1. GaMgF5 (space group C2221, no. 20), F interstitial: HSE06 transition level above valence band (+1/0) 1.55 eV, transition level below conduction band (+1/0) 6.79 eV, transition level above valence band (0/-1) 3.19 eV, transition level below conduction band (0/-1) 5.14 eV
2. InScTe3 (space group Cmc21, no. 36), vacancy on the Sc sublattice: HSE06 (remark: further charges may be stable) transition level above valence band (-1/-2) 0.50 eV, transition level below conduction band (-1/-2) 0.66 eV
3. T2-Al2MgC2, vacancy on the C sublattice: HSE06 transition level above valence band (+2/+1) 1.70 eV, transition level below conduction band (+2/+1) 0.79 eV, transition level above valence band (+1/0) 1.88 eV, transition level below conduction band (+1/0) 0.61 eV, transition level above valence band (0/-1) 2.10 eV, transition level below conduction band (0/-1) 0.39 eV
4. WSc2O6 (space group P42/mnm, no. 136), vacancy on the W sublattice: r²SCAN with HSE06 band edges transition level above valence band (-1/-2) 1.49 eV, transition level below conduction band (-1/-2) 2.44 eV, transition level above valence band (-2/-4) 1.72 eV, transition level below conduction band (-2/-4) 2.21 eV, transition level above valence band (-4/-6) 2.66 eV, transition level below conduction band (-4/-6) 1.27 eV
5. Ba3Al2F12 (space group Pnnm), interstitial H: HSE06 transition level above valence band (+1/-1) 6.25 eV, transition level below conduction band (+1/-1) 2.97 eV
6. BaWO4 (space group P21/c), Cl on O's site, site 4e at 0.14 0.75 0.71: HSE06 transition level above valence band (+1/0) 3.73 eV, transition level below conduction band (+1/0) 1.41 eV
7. sodium orthogermanate (space group P-1, no. 2), Ni on the Ge site: HSE06 transition level above valence band (+1/0) 0.61 eV, transition level below conduction band (+1/0) 4.04 eV, transition level above valence band (0/-1) 2.19 eV, transition level below conduction band (0/-1) 2.47 eV
8. zircon-type hafnium orthosilicate, Al on the Si site next to Si on the Hf site: r2SCAN (remark: Al_Si–Si_Hf(+1) can rearrange into a lower defect; Al_Si–Si_Hf can rearrange into a lower defect; the host may rearrange around Al_Si–Si_Hf(+1)) transition level above valence band (+1/0) 0.22 eV
9. MgCu2SiSeS3 (space group Cm, no. 8), vacancy on the Si sublattice: HSE06 transition level above valence band (-3/-4) 2.31 eV, transition level below conduction band (-3/-4) 0.38 eV
10. 4H-carborundum, La on the Si site, on the 2a site, fractional coordinates 0, 0, 0: r²SCAN with HSE06 band edges transition level above valence band (+2/+1) 0.34 eV, transition level below conduction band (+2/+1) 2.81 eV, transition level above valence band (+1/0) 0.77 eV, transition level below conduction band (+1/0) 2.38 eV, transition level above valence band (0/-1) 1.30 eV, transition level below conduction band (0/-1) 1.84 eV
11. Al4Sc2Sr6O15 (space group C2, no. 5), interstitial H atom: r²SCAN with HSE06 band edges transition level above valence band (+1/-1) 3.54 eV, transition level below conduction band (+1/-1) 2.23 eV
12. SnCdLi2S4 (space group Pmn21, no. 31), vacancy on the Li sublattice: r²SCAN with HSE06 band edges (remark: further charges may be stable) transition level above valence band (0/-1) 1.03 eV, transition level below conduction band (0/-1) 2.04 eV
13. ScKO2 (space group R-3m, no. 166), K on the Sc site: r²SCAN with HSE06 band edges (remark: further charges may be stable) transition level above valence band (-1/-2) 1.70 eV, transition level below conduction band (-1/-2) 3.66 eV
14. ZrTiO4 (space group P2/c), interstitial H: HSE06 transition level above valence band (+1/0) 4.03 eV, transition level below conduction band (+1/0) 0.71 eV, transition level above valence band (0/-1) 4.24 eV, transition level below conduction band (0/-1) 0.51 eV
15. monoclinic hafnium dioxide (space group P21/c, no. 14), Sc on the Hf site next to Si on the Hf site: PBE0 transition level above valence band (0/-1) 1.44 eV, transition level above valence band (-1/-2) 5.21 eV
16. Ga2CuAgTe2Se2 (space group C2, no. 5), vacancy on the Cu sublattice: HSE06 transition level above valence band (0/-1) 0.04 eV, transition level below conduction band (0/-1) 1.15 eV
17. baddeleyite (zirconium oxide), C on the O site next to Ti on the Zr site: PBE0 (remark: the host may rearrange around C_O–Ti_Zr(+6); C_O–Ti_Zr(+6) may not be converged) transition level above valence band (+6/+4) 2.68 eV
18. InCa3P3 (space group Pnma, no. 62), P interstitial: r²SCAN with HSE06 band edges (remark: further charges may be stable) transition level above valence band (0/-1) 1.35 eV, transition level below conduction band (0/-1) 0.32 eV
19. AlHg2CuSe4 (space group I-4, no. 82), Hg on the Cu site: r²SCAN+rVV10 with HSE06 band edges transition level above valence band (+1/0) 0.87 eV, transition level below conduction band (+1/0) 0.00 eV
20. CuAu-ordered Ga2AsP (space group P-4m2, no. 115), O on the As site: HSE06 transition level above valence band (+1/-1) 1.00 eV, transition level below conduction band (+1/-1) 0.89 eV
21. Ba2LaSbO6 (space group R-3), Ba vacancy: r²SCAN with HSE06 band edges (remark: further charges may be stable) transition level above valence band (+2/-1) 0.46 eV, transition level below conduction band (+2/-1) 5.40 eV, transition level above valence band (-1/-2) 1.09 eV, transition level below conduction band (-1/-2) 4.76 eV
22. Ag3NSeO3 (space group R3c), O on N's site: r²SCAN with HSE06 band edges (remark: further charges may be stable; Its formation energy is below zero at every Fermi level, so either the crystal takes up this defect in bulk, or a competing phase that would limit it isn't listed) transition level above valence band (+1/-1) 1.30 eV
23. K2LiInAs2 (space group Cmce), Mg on In's site: r²SCAN+rVV10 with HSE06 band edges transition level above valence band (0/-1) 0.07 eV, transition level below conduction band (0/-1) 1.35 eV
24. SrCa2O3 (space group P-3m1), O vacancy, site 1b at 0 0 0.5: DD-RSH-CAM (remark: further charges may be stable) transition level above valence band (+2/+1) 3.26 eV, transition level below conduction band (+2/+1) 3.40 eV, transition level above valence band (+1/0) 4.88 eV, transition level below conduction band (+1/0) 1.77 eV
25. SrRa2Se3 (space group P-3m1, no. 164), Ra interstitial: r²SCAN+rVV10 with HSE06 band edges transition level above valence band (+2/+1) 2.60 eV, transition level below conduction band (+2/+1) 0.36 eV, transition level above valence band (+1/0) 2.71 eV, transition level below conduction band (+1/0) 0.25 eV
26. Zr3SiO8 (space group I-42m, no. 121), Zr interstitial: r²SCAN with HSE06 band edges (remark: further charges may be stable) transition level above valence band (+1/0) 4.83 eV, transition level below conduction band (+1/0) 0.82 eV
27. Zn2GeSiN4 (space group I-4, no. 82), Si on the Ge site: DD-RSH-CAM (remark: further charges may be stable) transition level above valence band (+2/0) 0.08 eV, transition level below conduction band (+2/0) 4.51 eV
28. beta-Al2Ca3N4, Mg on the Al site: HSE06 (remark: further charges may be stable) transition level above valence band (0/-1) 0.55 eV, transition level below conduction band (0/-1) 3.20 eV
29. h-boron nitride, Al on the B site next to a vacancy on the N sublattice: HSE06 (remark: Al_B–v_N(-1) has rearranged away from the named sites) transition level above valence band (0/-1) 3.98 eV, transition level below conduction band (0/-1) 1.58 eV
30. Pd3Ta2Se8 (space group Pbam, no. 55), vacancy on the Se sublattice, Wyck. 4h, x/a = 0.07, y/b = 0.38, z/c = 0.5: r²SCAN with HSE06 band edges (remark: further charges may be stable) transition level above valence band (+1/0) 0.33 eV, transition level below conduction band (+1/0) 0.90 eV
31. magnesium heptaboride (space group Imma, no. 74), interstitial H atom: HSE06 transition level above valence band (+1/-1) 1.93 eV, transition level below conduction band (+1/-1) 0.23 eV
32. 2H-CuAlO2 (space group P63/mmc), Cu on Al's site: DD-RSH-CAM (remark: further charges may be stable) transition level above valence band (0/-1) 0.64 eV, transition level below conduction band (0/-1) 3.70 eV